When tetragonal Mo3 Ta2 V1 (No. 123) is calculated with r2SCAN, the compression modulus is 238 GPa. When tetragonal Cd3 Dy1 (No. 139) is calculated with r2SCAN (remark: doubtful: the cells may differ in a second way, such as a distortion that only some of them made, so their differences needn't come from the stated change), the max. atomic spin moment m_s is 4.599 μ_B.